{"formula": "ScMo", "sg": "Imma", "xc": "r2SCAN meta-GGA", "permittivity at 633 nm (ε1)": 8.2, "permittivity at 633 nm (ε2)": 24}